Simulation summary

Pb6O10B3Br (space group Pbcm, orthorhombic) / r²SCAN+rVV10 / cell volume V (80 atoms): 1335 Å³